{"formula": "Ca2RuSbO6", "sg": "P21/c", "xc": "DFT-r2SCAN", "calculated smallest valence-to-conduction band separation at the same k-point [eV]": 0.74, "calculated fundamental gap including spin–orbit effects [eV]": 0.68}
{"formula": "CuAgIn₄", "sg": "I4/mcm", "xc": "DFT-r2SCAN", "CIELAB lightness L*": 92, "CIELAB red-green coordinate a*": -1, "b* (CIELAB color)": 0.00, "C*": 1}
{"formula": "MgRuSb", "sg": "Pnma", "xc": "DFT-r2SCAN", "ρλ figure of merit along the worst transport axis [×10⁻¹⁶ Ω m²]": 37.6}
{"formula": "NaTaSe₂", "sg": "P6₃/mmc", "xc": "r2SCAN+rVV10", "magnetic moment per atom [Bohr magnetons per atom]": 0.00}